Calculated properties

BiFeSbO6 in P312, trigonal by r2SCAN+U -> per-axis rms displacement of Bi atoms from equilibrium at 0 K 0.030 Å, per-axis rms displacement of Fe atoms from equilibrium at 0 K 0.039 Å, per-axis rms displacement of Sb atoms from equilibrium at 0 K 0.030 Å, per-axis rms displacement of O atoms from equilibrium at 0 K 0.057 Å
KNOF2 in Pnma, orthorhombic by r²SCAN -> per-axis rms displacement of K atoms from equilibrium at 0 K 0.064 Å, per-axis rms displacement of N atoms from equilibrium at 0 K 0.076 Å, per-axis rms displacement of O atoms from equilibrium at 0 K 0.087 Å, per-axis rms displacement of F atoms from equilibrium at 0 K 0.080 Å
Cs2LiAl3F12 in R-3m, rhombohedral by r²SCAN -> per-axis rms displacement of Cs atoms from equilibrium at 0 K 0.049 Å, per-axis rms displacement of Li atoms from equilibrium at 0 K 0.091 Å, per-axis rms displacement of Al atoms from equilibrium at 0 K 0.045 Å, per-axis rms displacement of F atoms from equilibrium at 0 K 0.063 Å
NaMn(SCN)3·3H2O in P-3 by r2SCAN+rVV10 -> per-axis rms displacement of S atoms from equilibrium at 0 K 0.065 Å
antiperovskite Ti3InN by r²SCAN -> per-axis rms displacement of Ti atoms from equilibrium at 0 K 0.044 Å, per-axis rms displacement of In atoms from equilibrium at 0 K 0.035 Å, per-axis rms displacement of N atoms from equilibrium at 0 K 0.054 Å
CoNi2 in Immm by r²SCAN -> per-axis rms displacement of Co atoms from equilibrium at 0 K 0.039 Å, per-axis rms displacement of Ni atoms from equilibrium at 0 K 0.039 Å
Ba3GeO5 in P4/ncc, tetragonal by r²SCAN -> per-axis rms displacement of Ba atoms from equilibrium at 0 K 0.038 Å, per-axis rms displacement of Ge atoms from equilibrium at 0 K 0.037 Å, per-axis rms displacement of O atoms from equilibrium at 0 K 0.068 Å
Li(O2)4 in R-3m, rhombohedral by r²SCAN -> per-axis rms displacement of Li atoms from equilibrium at 0 K 0.102 Å, per-axis rms displacement of O atoms from equilibrium at 0 K 0.084 Å
ZrCl4 in P2/c, monoclinic by r2SCAN+rVV10 -> per-axis rms displacement of Zr atoms from equilibrium at 0 K 0.046 Å, per-axis rms displacement of Cl atoms from equilibrium at 0 K 0.066 Å
Sr10MgRu4O20 in I4/m, tetragonal by r²SCAN -> per-axis rms displacement of Sr atoms from equilibrium at 0 K 0.040 Å, per-axis rms displacement of Mg atoms from equilibrium at 0 K 0.047 Å, per-axis rms displacement of Ru atoms from equilibrium at 0 K 0.029 Å, per-axis rms displacement of O atoms from equilibrium at 0 K 0.060 Å
Si2BP in I-42d, tetragonal by r²SCAN -> per-axis rms displacement of Si atoms from equilibrium at 0 K 0.045 Å, per-axis rms displacement of B atoms from equilibrium at 0 K 0.054 Å, per-axis rms displacement of P atoms from equilibrium at 0 K 0.043 Å
Ca2Al(SO4)2ClF2·4H2O in I4/m, tetragonal by r²SCAN -> per-axis rms displacement of F atoms from equilibrium at 0 K 0.067 Å
CsIO3 in R3m, rhombohedral by r²SCAN -> per-axis rms displacement of Cs atoms from equilibrium at 0 K 0.047 Å, per-axis rms displacement of I atoms from equilibrium at 0 K 0.039 Å, per-axis rms displacement of O atoms from equilibrium at 0 K 0.074 Å
Y2Bi4S9 in P-3c1 by r2SCAN+rVV10 -> per-axis rms displacement of Y atoms from equilibrium at 0 K 0.042 Å, per-axis rms displacement of Bi atoms from equilibrium at 0 K 0.037 Å, per-axis rms displacement of S atoms from equilibrium at 0 K 0.057 Å
monoclinic Sr2CoWO6 by r2SCAN+U -> per-axis rms displacement of Sr atoms from equilibrium at 0 K 0.042 Å, per-axis rms displacement of Co atoms from equilibrium at 0 K 0.039 Å, per-axis rms displacement of W atoms from equilibrium at 0 K 0.026 Å, per-axis rms displacement of O atoms from equilibrium at 0 K 0.059 Å
InAlSb2 in P-4m2, tetragonal by r2SCAN+rVV10 -> per-axis rms displacement of In atoms from equilibrium at 0 K 0.043 Å, per-axis rms displacement of Al atoms from equilibrium at 0 K 0.055 Å, per-axis rms displacement of Sb atoms from equilibrium at 0 K 0.040 Å